Calculated properties

When Ni2RhZnC in P4/mmm, no. 123 is calculated with r2SCAN, the Vzz at the Ni nucleus is -3.24 ×10²¹ V/m², the EFG asymmetry (Ni) is 0.65, the Ni quadrupolar coupling constant CQ (absolute value) is 12.7 MHz, the highest-frequency Ni NQR line is 6.78 MHz, the Vzz at the Rh nucleus is -1.62 ×10²¹ V/m² and the EFG asymmetry (Rh) is 0.00.